{"compound": "Rh2Al3", "space_group": "P-3m1", "method": "AM05", "remark": "doubtful: it includes the strain energy of another functional's geometry", "energy relative to the I4/mmm phase [meV atom⁻¹]": 81.97}